Simulation summary

calcium palladium boride (Ca₂Pd₆B) (P4/mmm) by r²SCAN => unscreened free-electron (Drude) plasma energy 3.42 eV, minimum unscreened plasma energy over polarizations 3.35 eV, −Re(ε)/Im(ε) at a wavelength of 633 nm 0.04, total solar absorptance of an opaque surface 44 %, daylight transmission at 10 nm thickness 23 %, hyperbolic bandwidth 0.00 eV
C₆H₄O₄N₂·2H₂O (P1̄) by r2SCAN+rVV10 => main component Vzz of the EFG tensor at N -9.84 ×10²¹ V/m², EFG asymmetry parameter η at the N site 0.43, modulus of the nitrogen nuclear quadrupole coupling e²Qq/h 4.86 MHz, highest-frequency N NQR line 4.18 MHz
rubidium calcium manganese iodide (RbCaMnI₅) (C2/c) by r2SCAN+U+rVV10 => main component Vzz of the EFG tensor at Rb 3.53 ×10²¹ V/m², EFG asymmetry parameter η at the Rb site 0.02, modulus of the rubidium nuclear quadrupole coupling e²Qq/h 11.4 MHz, highest-frequency Rb NQR line 5.70 MHz, main component Vzz of the EFG tensor at Ca -2.17 ×10²¹ V/m², EFG asymmetry parameter η at the Ca site 0.25
intermetallic RuCoCu₂Al₄ (P4mm), Zn_Al defect (next to 6 Al, 4 Co and 4 Cu), 1 out of 16 by GGA-PBEsol => density of electronic states g(E) within roughly 0.4 eV on either side of the Fermi level 0.347 states/eV per atom, spin polarisation in the vicinity of the Fermi level 0.31 %, total spin magnetic moment of the cell 0.221 Bohr magnetons, largest single-site spin moment (m_max) 0.078 Bohr magnetons